DFT results

formula  space group  theory  remark  net magnetic moment [μB/formula unit]
PuCa2O4  Pbam, no. 55  r²SCAN  -  0.00
Cs2Pd3PtSb4  P2  r2SCAN+rVV10  -  0.00
Ag2PtHfO5  P-1  r²SCAN  -  0.00
ZrRhLi4O6  C2, no. 5  r²SCAN  -  1.00
KNaPuBr6  P-31c  r2SCAN+rVV10  -  4.00
Pd3Y6La  P63mc, no. 186  GGA-PBE  -  1.59
Sr16TiV7O32  P4/mmm  r2SCAN+U  the magnetic order is undecided  1.00
CrCl6  P-31m, no. 162  LDA  -  0.15
CoIrZr2  P4/mmm, no. 123  GGA-PBEsol  another spin order may be lower  1.20
Co2SrAs2  I4/mmm, no. 139  GGA-PBE  other calculations of this phase find no net moment  1.06
PuClF2  Cmcm, no. 63  r2SCAN+U  -  5.0
CoGa3  P42/mnm  r²SCAN  -  0.00
CrLa2SbO7  Imma, no. 74  r2SCAN+U  -  3.00
TlSbF4  Cmc21, no. 36  r2SCAN+rVV10  -  0.00
CrBiO4F  C2/m, no. 12  r2SCAN+U  -  0.00
Pd2O3  Cmmm, no. 65  r²SCAN  the magnetic order is undecided  0.14
MoCrCN  R3m, no. 160  WC  other calculations of this phase find no net moment  1.25
TlBaI3  Pnma  r2SCAN+rVV10  -  0.00
Na2GeTeO6  R3, no. 146  r²SCAN  -  0.00
Mg2Mn2SiGe  Imma  GGA-PBEsol  not the ground state  3.55
Cu2ZnMg2O5  Imm2, no. 44  GGA-PBEsol  another spin order may be lower  1.96
Co6Rh4PtIr  P1, no. 1  r2SCAN+rVV10  another spin order may be lower  16.89
UBe2O5  R-3m, no. 166  r2SCAN+rVV10  -  0.00
InCdAc  C2/m, no. 12  r²SCAN  -  0.00